DFT results

- Pd1 Pt2 Si4 (R-3m), biaxially strained by -0.8% in the (0001) plane: PBEsol+DMFT electronic specific heat coefficient 5.530 mJ/(mol K²)
- amorphous (ZrO2)0.9(GeO2)0.05(TeO2)0.05: r2SCAN+rVV10 (remark: a learned potential made the glass) S_vib(300 K) 2.26 k_B per atom, zero-point energy 68.5 meV atom⁻¹
- P2 Sc1 Y1 (P4/mmm): PET-OMAD-S (machine-learned potential) direction-averaged CLTE at 300 K 12.86 ×10⁻⁶ K⁻¹, Grüneisen parameter at 300 K 1.868, Cp(300 K) 92.20 J/(mol K), standard entropy at 298.15 K 105.96 J/(mol K)
- Fe2 K1 Se3 (Cmcm): r2SCAN meta-GGA vibrational entropy at 50 K 45.0 J/(mol K), vibrational entropy at 100 K 102.0 J/(mol K), vibrational entropy at 200 K 184.8 J/(mol K), vibrational entropy at 298 K 240.0 J/(mol K), vibrational entropy at 600 K 341.4 J/(mol K), vibrational entropy at 1000 K 417.6 J/(mol K)
- amorphous Ge25Sb25Se50 (at.%): r2SCAN+rVV10 (remark: a learned potential made the glass) S_vib(300 K) 5.10 k_B per atom, zero-point energy 24.4 meV atom⁻¹
- La2IrPt3Ge4 (P-4m2): r2SCAN meta-GGA ΔE_hull 28 meV atom⁻¹, cohesive energy Ec 5.74 eV per atom, Fermi-level density of states 0.58 per eV per atom, unrenormalised electronic heat capacity coefficient 13.8 mJ/(mol K²), mass density 11.64 g/cc, formation energy with SOC -0.972 eV per atom
- Ba3 O9 Sb2 Zn1 (P63/mmc): r2SCAN meta-GGA Cv (T = 50 K) 75 J/(mol K), Cv (T = 100 K) 162 J/(mol K), Cv (T = 200 K) 258 J/(mol K), Cv (T = 298 K) 306 J/(mol K), Cv (T = 600 K) 352 J/(mol K), Cv (T = 1000 K) 366 J/(mol K)
- Fe3 N2 (R-3c): PBEsol+DMFT electronic specific heat coefficient 29.835 mJ/(mol K²)
- Ru1 Ta1 W2 (F-43m): PET-OMAD-S (machine-learned potential) lowest Γ-point phonon frequency excluding acoustic modes (imaginary reported as negative) 132.8 cm-1, direction-averaged CLTE at 300 K 6.257 ×10⁻⁶ K⁻¹, Grüneisen parameter at 300 K 2.019, Cp(300 K) 96.64 J/(mol K), standard entropy at 298.15 K 141.12 J/(mol K)
- Sc2CoSnGe (C2/m): PBEsol+DMFT electronic specific heat coefficient 7.950 mJ/(mol K²)
- Ba2 O6 Ru1 Sn1 (Fm-3m): r2SCAN meta-GGA ΔE_hull 61 meV atom⁻¹, cohesive energy Ec 5.26 eV per atom, Fermi-level density of states 0.07 per eV per atom, unrenormalised electronic heat capacity coefficient 1.6 mJ/(mol K²), mass density 7.21 g/cc, formation energy with SOC -2.192 eV per atom
- β-SrCN2: r2SCAN meta-GGA Cv (T = 50 K) 15.6 J/(mol K), Cv (T = 100 K) 38.0 J/(mol K), Cv (T = 200 K) 59.6 J/(mol K), Cv (T = 298 K) 69.6 J/(mol K), Cv (T = 600 K) 84.0 J/(mol K), Cv (T = 1000 K) 92.0 J/(mol K)
- Rh1 Ru2 Zr4 (R-3m): r2SCAN meta-GGA ΔE_hull 79 meV atom⁻¹, cohesive energy Ec 6.41 eV per atom, Fermi-level density of states 0.47 per eV per atom, unrenormalised electronic heat capacity coefficient 7.70 mJ/(mol K²), mass density 8.24 g/cc
- Co3 Ge5 Nd2 (Ibam): r2SCAN meta-GGA ΔE_hull 5 meV atom⁻¹, Fermi-level density of states 0.51 per eV per atom, unrenormalised electronic heat capacity coefficient 12.0 mJ/(mol K²), mass density 8.14 g/cc, M_tot (excl. 4f) 0.91 μB per formula unit
- Cu1 Mn1 Pt14 (P4/mmm): r2SCAN meta-GGA ΔE_hull 17 meV atom⁻¹, cohesive energy Ec 5.58 eV per atom, Fermi-level density of states 1.19 per eV per atom, unrenormalised electronic heat capacity coefficient 45.0 mJ/(mol K²), mass density 19.73 g/cc, formation energy with SOC -0.157 eV per atom
- amorphous (HfO2)0.89(Lu2O3)0.047(SrO)0.063: r2SCAN+rVV10 (remark: a learned potential made the glass) S_vib(300 K) 2.55 k_B per atom, zero-point energy 65.4 meV atom⁻¹